the Gd2BiO2(001) (I4/mmm)/MoS2(0001) (P6_3/mmc) interface was studied in r2SCAN+rVV10, where its minimum distance across the interface d_min equals 2.78 Å and its interfacial dipole energy equals -0.81 eV.
Within DFT (r2SCAN), La on Zr's site next to interstitial H in monoclinic ZrO2 (P21/c) is found to have an ε(+1/0) − E_v of -0.03 eV and an ε(0/-2) − E_v of 3.32 eV.
Within r2SCAN+rVV10, monoclinic ZrCu2RbCsSe4 (P2, No. 3) is found to have a per-atom electron population of the occupied Cs(5p) states of 6.0, a band center ε_5p − E_VBM of occupied Cs states of -8.48 eV, a per-atom electron population of the occupied Rb(4p) states of 6.0, a band center ε_4p − E_VBM of occupied Rb states of -11.31 eV, a per-atom electron population of the occupied Cu(3d) states of 9.7 and a band center ε_3d − E_VBM of occupied Cu states of -1.64 eV.
orthorhombic BiCuRb2 (Cmcm, No. 63) was studied in DFT (r2SCAN), where its ΔH_f equals -0.3 eV/atom.
Sc6RuAl (I4/mmm) was studied in DFT (r2SCAN), where its electric field gradient V_zz at Ru equals 1.69 ×10²¹ V/m², its EFG asymmetry (Ru) equals 0.20, its modulus of the ruthenium nuclear quadrupole coupling e²Qq/h equals 18.8 MHz, its highest pure quadrupole resonance frequency of ruthenium equals 5.60 MHz, its electric field gradient V_zz at Al equals -0.92 ×10²¹ V/m² and its EFG asymmetry (Al) equals 0.06.
monoclinic CuNiY5LaGe4 (P2/c, No. 13) was studied in DFT (r2SCAN), where its K_0 equals 73 GPa.
trigonal GaPtBiO6 (P-31c, No. 163) was studied in DFT (r2SCAN), where its electric field gradient V_zz at Bi equals -7.02 ×10²¹ V/m², its EFG asymmetry (Bi) equals 0.00, its modulus of the bismuth nuclear quadrupole coupling e²Qq/h equals 71.6 MHz, its highest pure quadrupole resonance frequency of bismuth equals 11.9 MHz, its electric field gradient V_zz at Ga equals 1.54 ×10²¹ V/m² and its EFG asymmetry (Ga) equals 0.00.
tetragonal Al3ZrSc12 (P4/mmm, No. 123) was studied in DFT (r2SCAN), where its electronic density of states at the Fermi level N(E_F) equals 0.84 per eV per atom.
hexagonal AlHf3B8 (P6/mmm, No. 191) was studied in DFT (r2SCAN), where its partial DOS of Hf 5d states at E_F per eV and Hf atom equals 0.29, its partial DOS of Al 3p states at E_F per eV and Al atom equals 0.042 and its partial DOS of B 2p states at E_F per eV and B atom equals 0.060.
orthorhombic ZrCo2Si (Cmcm, No. 63) was studied in DFT (r2SCAN), where its modulus of the zirconium nuclear quadrupole coupling e²Qq/h equals 12.6 MHz, its highest pure quadrupole resonance frequency of zirconium equals 3.50 MHz, its electric field gradient V_zz at Si equals 2.29 ×10²¹ V/m² and its EFG asymmetry (Si) equals 0.20.
Within MACE-MPA-0 (machine-learned potential), CuZn2Al6 (P-62m) is found to have a K_0 of 43 GPa.
orthorhombic Zn2AuAgCa (Imm2, No. 44) was studied in DFT (r2SCAN), where its ε″ (interband, 0.5 eV) equals 92, its ε″ (interband, 0.75 eV) equals 57, its ε″ (interband, 1 eV) equals 42, its ε″ (interband, 1.25 eV) equals 27, its ε″ (interband, 1.5 eV) equals 19 and its ε″ (interband, 2 eV) equals 8.9.